DFT results

| crystal | symmetry | system | method | surface energy [J/m²] |
|---|---|---|---|---|
| Br₅Sn₂Tl | No. 14 | (102̄) surface plane | r2SCAN+rVV10 | 0.23 |
| antiperovskite CLa₃Pb | - | (100) surface plane | r2SCAN+rVV10 | 0.89 |
| AsRh₂SiSr | No. 107 | (100) surface plane, film thickness 8.2 Å | DFT-PBEsol | 1.31 |
| Ag₁₆LuSe₃₂Y₁₅ | No. 1 | (11̄1) surface plane | DFT-r2SCAN | 0.57 |